[DFT-r2SCAN] ZnLiBO3 (Cc, No. 9): volume of the unit cell = 235.2 Å³, number of atoms in the cell = 24, volume per atom = 9.800 Å³